Calculated properties

| Formula | Space group | Case | Method | Remark | Result |
|---|---|---|---|---|---|
| WTeS/MoSeTe bilayer | - | - | HSE06 with r2SCAN's spin-orbit shift | - | computed energy gap of the bottom layer 1.592 eV; computed energy gap of the top layer 1.649 eV |
| rhombohedral BaAl2O(BO3)2 | R32, no. 155 | - | rev-vdW-DF2 | - | formation energy per atom -2.96 eV atom⁻¹ |
| RbK2InBr4 | P2/m | - | r2SCAN+rVV10 | - | formation energy per atom -1.65 eV atom⁻¹ |
| monoclinic C14H6CaCuN2O8 | P21/c, no. 14 | - | r2SCAN+rVV10 | - | absolute difference between majority- and minority-spin VBM energies 0.57 eV; spin splitting between the conduction band edges 0.29 eV |
| monoclinic Ca3Th2ZrN6 | C2/m, no. 12 | - | hybrid DFT (HSE06) | - | computed smallest direct gap 2.11 eV; computed Eg^SOC 1.70 eV; computed direct gap Eg,dir with spin-orbit coupling included 1.86 eV |
| tetragonal HfRhCu2 | I4/mmm, no. 139 | - | r2SCAN+rVV10 | - | V/N 14.1 Å3/atom |
| orthorhombic K2Np2O7 | Imma, no. 74 | - | r2SCAN shifted to the HSE06 gap | - | zero-frequency electronic refractive index 1.99; electronic contribution to the dielectric constant 3.94; refractive index at 589 nm 2.04; static electronic birefringence 0.035; birefringence at 589 nm 0.036; Abbe value 23 |
| monoclinic MgAs4 | P21/c, no. 14 | - | DFT (r2SCAN) | - | number of electrons in occupied 4s states per As atom 1.7; barycentre of the filled part of the As 4s band referenced to the valence band edge Ev -10.93 eV; number of electrons in occupied 4p states per As atom 3.5; barycentre of the filled part of the As 4p band referenced to the valence band edge Ev -3.29 eV |
| triclinic La2Si2O7 | P1, no. 1 | - | DFT (r2SCAN) | signs depend on the cell's orientation | linear electro-optic coefficient r11 1.01 pm/V; linear electro-optic coefficient r21 -0.95 pm/V; linear electro-optic coefficient r22 -0.92 pm/V; linear electro-optic coefficient r33 0.79 pm/V; linear electro-optic coefficient r51 -0.63 pm/V; linear electro-optic coefficient r62 -0.55 pm/V |
| rhombohedral Ba9Y2Si6O24 | R-3, no. 148 | - | r2SCAN+rVV10 | - | bulk modulus B 85 GPa |
| Ru6NiAl7 | R-3 | Sn substituting for Al (next to 2 Ni and 6 Ru), 1 in 14 | hybrid DFT (HSE06) | doubtful: it includes the strain energy of another functional's geometry | substitution energy 1.14 eV |
| C18H16N2S4 | P21/c | - | r2SCAN+rVV10 | - | average net Bader charge per C atom 0.05 e; average net Bader charge per H atom 0.05 e; average net Bader charge per N atom -1.27 e; average net Bader charge per S atom 0.20 e |
| trigonal Ba3Lu2UO9 | P-3m1, no. 164 | - | DFT (r2SCAN) | - | number of electrons in occupied 6d states per U atom 1.8; barycentre of the filled part of the U 6d band referenced to the valence band edge Ev -3.62 eV; number of electrons in occupied 5f states per U atom 2.5; barycentre of the filled part of the U 5f band referenced to the valence band edge Ev -2.39 eV; number of electrons in occupied 2p states per O atom 4.9; barycentre of the filled part of the O 2p band referenced to the valence band edge Ev -2.09 eV |
| C2H9N2O5PTi | P21/c | - | r2SCAN+U+rVV10 shifted to the HSE06 gap | - | zero-frequency electronic refractive index 1.77; electronic contribution to the dielectric constant 3.12; refractive index at 589 nm 1.80; static electronic birefringence 0.151; birefringence at 589 nm 0.173; Abbe value 33 |
| zinc blende MgTe | - | - | DFT (r2SCAN) | - | a-axis lattice thermal conductivity at 300 K (r2SCAN, phonon BTE) 18.13 W/(m K); κL along b at 300 K (r2SCAN, phonon BTE) 18.13 W/(m K); c-axis lattice thermal conductivity at 300 K from the Boltzmann transport equation with r2SCAN 18.13 W/(m K); MFP below which phonons contribute 50% of κ_lat at 300 K (r²SCAN, BTE) 122.3 nm; isotopically pure average lattice thermal conductivity at 300 K (r2SCAN, BTE) 19.22 W/(m K); fractional four-phonon contribution to the inverse lifetime of heat-carrying phonons at 300 K from Boltzmann transport theory at the r2SCAN level 19.0 % |
| orthorhombic GdScO3 | Pnma, no. 62 | (001) facet, terminated by 2 O over O | DFT (r2SCAN) | - | position of filled surface states above the valence band edge 0.26 eV; surface LUMO depth below the bulk conduction band minimum 0.46 eV; mean in-plane tensile surface stress 1.7 N/m |